Simulation summary

- (PH4)Cl·3HF (P1): r2SCAN+rVV10 cell volume V 131.6 Å³, number of formula units Z 1, volume per atom 10.97 Å³
- rubidium potassium cadmium fluoride RbKCd₂F₆ (Fm3̄m): vdW-DF2 unit cell volume 738.5 Å³, number of atoms in the cell 40
- TiCo2Ga3 (Cmcm): r2SCAN meta-GGA cell volume 330.8 Å³, number of formula units Z 4, volume per atom 13.79 Å³
- calcium copper nitride Ca₂Cu₅N₃ (Amm2): r2SCAN meta-GGA volume of the conventional unit cell 2096 Å³, number of atoms in the cell 160
- ZrNi4Zn3 (Pmma): r2SCAN meta-GGA unit cell volume (16 atoms) 204.0 Å³
- Ta-Co compound Ta₄Co₅ (I4/mmm): EAM (force field) unit cell volume 242.1 Å³, number of formula units Z 2
- YIr2Si2 (I4/mmm): r2SCAN meta-GGA unit cell volume 163.9 Å³, number of atoms in the cell 10, volume per atom 16.39 Å³
- plutonium beryllium silicide Pu₂BeSi₃ (Fmmm): r2SCAN meta-GGA unit cell volume 886.1 Å³, number of formula units Z 8
- Sc-Ni-Zn compound ScNiZn₃ (Pm3̄m): r2SCAN meta-GGA volume of the unit cell (Z = 3) 222.6 Å³, volume per atom 14.84 Å³
- ScNi2 (Fd-3m): GGA-PBE unit cell volume (24 atoms) 330.4 Å³
- yttrium palladium silicide Y₂Pd₂Si (C2/m): r2SCAN meta-GGA unit-cell volume (Z = 2) 201.0 Å³
- CsRbTeSe (P3m1): r2SCAN meta-GGA unit-cell volume 186.8 Å³, number of formula units Z 1
- Pt-In compound Pt₃In (Cmmm): r2SCAN meta-GGA unit cell volume 130.6 Å³, number of atoms in the cell 8, volume per atom 16.32 Å³
- tetragonal scheelite bismuth vanadium tetraoxide (I4₁/a): GGA-PBEsol volume of the unit cell 301.9 Å³, number of atoms in the cell 24
- Na₂Ga₂SeTe₃ (Fmm2): GGA-PBEsol volume of the conventional unit cell 847.4 Å³, number of formula units Z 4, volume per atom 26.48 Å³
- calcium phosphide CaP₆ (Pm3̄m): r2SCAN meta-GGA conventional cell volume 194.0 Å³, number of atoms in the cell 7
- Ba2Al3FeO8 (P3): HSE06 hybrid DFT unit-cell volume 214.4 Å³, number of formula units Z 1
- Hf2CN (R-3m): PET-OMat-S (machine-learned potential) conventional cell volume (hexagonal axes) 145.4 Å³, number of atoms in the cell 12
- Ti-V-Sn compound Ti₂VSn (P4/mmm): PET-OMat-S (machine-learned potential) unit cell volume 68.70 Å³, number of atoms in the cell 4
- YAl₂B₅N₈ (P3m1): r2SCAN+D3(BJ)-ATM conventional cell volume 177.6 Å³, number of atoms in the cell 16
- L21 AgAuZn₂: r2SCAN meta-GGA conventional cell volume 248.0 Å³, number of formula units Z 4
- Ba2InNbO6 (Fm-3m): HSE06 hybrid DFT unit cell volume 568.4 Å³, number of formula units Z 4
- cesium metaniobate (R3m): GGA-PBEsol unit cell volume (hexagonal axes) 222.0 Å³, number of atoms in the cell 15
- ScSnSe₂I (I4̄m2): MACE-MPA-0 (machine-learned potential) cell volume V (10 atoms) 345.8 Å³
- alpha-elemental tin: revPBE volume of the conventional unit cell 301.0 Å³, number of atoms in the cell 8, volume per atom 37.63 Å³
- Hf₄SiGe₃ (Pm): r2SCAN meta-GGA cell volume V 142.6 Å³, number of formula units Z 1
- yttrium indium oxide YIn₃O₃ (P3m1): r2SCAN meta-GGA volume of the unit cell (77 atoms) 1378 Å³
- W3Co2Al3 (P-62m): r2SCAN+SOC cell volume V (8 atoms) 114.0 Å³
- barium mercury phosphide Ba₂HgP₂ (Cmc2₁): r2SCAN+rVV10 unit cell volume 605.0 Å³, number of formula units Z 4, volume per atom 30.25 Å³
- half-Heusler ZnNiSb: rev-vdW-DF2 unit cell volume (12 atoms) 207.8 Å³
- potassium barium niobium oxide K₄BaNb₅O₁₅ (C2/m): r2SCAN meta-GGA unit cell volume (50 atoms) 649.0 Å³
- Sr2CaIn2As4 (C2/m): MACE-MPA-0 (machine-learned potential) unit cell volume (18 atoms) 506.1 Å³, volume per atom 28.12 Å³